Calculated properties

At the PBEsol level, Hg$_2$InKSe$_4$ [I222] shows a unit cell volume (16 atoms) of 481.3 Å³.